Calculated properties

r2SCAN+SOC run on MoSi2 (Pnma) finished: E_f = -0.5 eV per atom; vs experiment: MoSi2 (I4/mmm): formation enthalpy = -31.48 kcal/mol (298 K)
rVV10 run on Sn2TaSe4Te2 (P3m1) finished: wavenumber of the lowest-lying optical phonon at the Brillouin zone centre (negative if imaginary) = 14.97 1/cm
DFT (r2SCAN) run on YTa7O19 (P-6c2) finished: distance between the nearest tantalum and oxygen atoms = 1.91 Å, distance between the nearest yttrium and oxygen atoms = 2.39 Å
DFT (r2SCAN) run on Ag2BiS3(212) (P-1), terminated by Ag2BiS2 (out of Ag2BiS3) over Ag2BiS3 and, on the other side, terminated by S (out of Ag2BiS3) over Ag2BiS3 finished: mean E_surf = 0.35 J m-2, directionally averaged mean tensile surface stress f = 0.3 N/m
DFT (r2SCAN) run on Ba2Zn3GaAl4 (P-4m2) finished: distance between the nearest gallium and aluminum atoms = 2.66 Å, distance between the nearest zinc and aluminum atoms = 2.66 Å, distance between the nearest barium and aluminum atoms = 3.43 Å
DFT (r2SCAN) run on Cr2RhPt9 (P4/mmm) finished: incompressibility = 244 GPa
DD-RSH-CAM run on ordered Mg0.8Cd0.2S (I-4m2), Mg antisite on the Cd site finished: (+2/0) level relative to the valence band maximum = 0.63 eV, (+2/0) level's depth below the conduction band minimum = 4.09 eV
DFT (r2SCAN) run on LaTa2Co9 (R-3m) finished: density of states at the Fermi level with spin-orbit coupling = 0.95 per eV per atom, spin-orbit-corrected cohesive energy E_coh = 5.02 eV per atom
DFT (r2SCAN) run on SrHf4(AsO4)6 (R-3) finished: rms displacement of Sr along c at 298 K = 0.073 Å, Sr RMS displacement ⊥ c at 298 K = 0.196 Å, rms displacement of Hf along c at 298 K = 0.069 Å, Hf RMS displacement ⊥ c at 298 K = 0.077 Å, rms displacement of As along c at 298 K = 0.085 Å, As RMS displacement ⊥ c at 298 K = 0.078 Å
r2SCAN+rVV10 run on glassy Al0.61Mg0.17B0.14Si0.08O1.455 (remark: a learned potential made the glass) finished: density ρ = 2.88 g/cm^3
RPA+ on r2SCAN's orbitals run on polar orthorhombic HfO2, Co hopping between interstitial positions, q = +3 (remark: At the highest saddle the closed shell isn't the lowest electronic state; If the spin changes on the way, to 4 unpaired electrons, the barrier in r2SCAN could be as low as 2.86 eV; If the spin changes on the way, to 4 unpaired electrons, the barrier in HSE06 could be as low as 2.84 eV; If the spin changes on the way, to 2 unpaired electrons, the barrier in r2SCAN in the smaller cell could be as low as 3.11 eV; this method missed its lab check) finished: diffusion barrier along [0 0 1] = 3.47 eV
r2SCAN+U+rVV10 run on MgMn(OH)2Cl2 (P3m1) finished: convex hull distance ΔE_hull = 27 meV atom⁻¹, density ρ = 2.94 g/cm^3
r2SCAN+U run on Ba2MnB6O12 (R-3) finished: E_f = -2.8 eV per atom
DFT (r2SCAN) run on VIr3 on AlSb(110) finished: interface energy per unit area = 0.72 J m-2
r2SCAN+D3(BJ)-ATM run on Cd3HgSe4 (R3m) finished: atomic volume = 29 Å3/atom
DFT (r2SCAN) run on Bi2MgPtO6 (P21/c), at 600 K finished: intragranular κ_lat along the a axis (grain size 100 nm) = 2.3 W m-1 K-1, lattice thermal conductivity κ_L of an individual 100 nm crystallite along the b axis = 1.6 W m-1 K-1, κ_L ∥ c (within one 100 nm grain) = 2.0 W m-1 K-1
r2SCAN shifted to the HSE06 gap run on YGaNpO6 (P-31c) finished: n_⊥c (λ = 589 nm) = 2.15, real part of the refractive index for E ∥ c at 589 nm = 2.03
r2SCAN+U run on SrV6O11 (P21/m) finished: effective DOS N_v (T = 300 K) = 1.3e+20 per cm³, separation of the two highest valence bands in the VBM spin channel = 0.00 eV, absolute VBM↑–VBM↓ separation = 0.16 eV
DFT (r2SCAN) run on Ca2Ga2Si (C2/m) finished: elastic modulus c44 = 52.0 GPa, elastic modulus c55 = 49.4 GPa, elastic modulus c66 = 37.0 GPa, elastic modulus c15 = -6.9 GPa, elastic modulus c25 = 0.3 GPa, elastic modulus c35 = -22.0 GPa
r2SCAN+rVV10 run on C26H24N2O4 (P-1) finished: elastic modulus c44 = 11.8 GPa, elastic modulus c55 = 6.6 GPa, elastic modulus c66 = 13.6 GPa, elastic modulus c14 = 2.4 GPa, elastic modulus c15 = -2.0 GPa, elastic modulus c16 = -1.2 GPa
r2SCAN+rVV10 run on C12H24Cl2CuMn2N4O8 (P-1) finished: dE_g/dP = -7.1 meV/GPa, computed dE_g/d ln V = 0.13 eV, computed direct-gap volume deformation potential a_V = 0.19 eV, d ln μ/d ln V of the magnetic moment μ = 0.12, inverse volume compressibility = 18.5 GPa
r2SCAN+U run on SrTi4O8 (C2/m) finished: elastic modulus c46 = -1.7 GPa
r2SCAN+rVV10 run on Cs6I2Br3 (C2/m) finished: interstitial electron count per f.u. = 0.41
DFT (r2SCAN) run on MgZr3Ir2NiIn2 (Amm2) finished: incompressibility = 143 GPa